## MnVO<sub>4</sub> [Cmcm, orthorhombic]
r2SCAN+U+rVV10 results
unit cell volume (Z = 4): 278.4 Å³

## cobalt tribromide [C2/m, monoclinic]
LDA results
volume of the conventional unit cell (Z = 4): 353.5 Å³
volume per atom: 22.09 Å³

## Ti<sub>4</sub>NbS<sub>5</sub>Se<sub>5</sub> [P3m1, trigonal]
r2SCAN+rVV10 results
unit cell volume (Z = 1): 309.8 Å³
volume per atom: 20.65 Å³

## Si<sub>7</sub>C [P-43m, cubic]
LDA results
cell volume (8 atoms): 134.0 Å³

## Zr<sub>2</sub>Ni<sub>3</sub> [Cmce, orthorhombic]
SevenNet-0 (machine-learned potential) results
volume of the conventional unit cell (20 atoms): 312.3 Å³
volume per atom: 15.61 Å³

## Co<sub>2</sub>NiMoO<sub>6</sub> [R3, rhombohedral]
PBEsol results
cell volume V (hexagonal axes): 284.2 Å³
number of atoms in the cell: 30
volume per atom: 9.473 Å³

## HgBe<sub>2</sub>S<sub>3</sub> [P6<sub>3</sub>mc, hexagonal]
MACE-MPA-0 (machine-learned potential) results
cell volume V (12 atoms): 215.3 Å³

## GaSBr [Pca2<sub>1</sub>, orthorhombic]
r2SCAN+rVV10 results
unit-cell volume (12 atoms): 312.1 Å³

## TiNiSi<sub>4</sub> [P4/mmm, tetragonal]
PBEsol results
unit cell volume: 86.60 Å³
number of formula units Z: 1
volume per atom: 14.43 Å³

## NaLiPdZnO<sub>4</sub> [P2/m, monoclinic]
vdW-DF results
cell volume (8 atoms): 88.88 Å³

## AlSCl [P3m1, trigonal]
HSE06+D3 results
unit-cell volume (Z = 1): 71.93 Å³

## tetragonal bismuth(III) oxybromide [P4/nmm, tetragonal]
rVV10 results
volume of the conventional unit cell: 131.0 Å³
number of formula units Z: 2
volume per atom: 21.84 Å³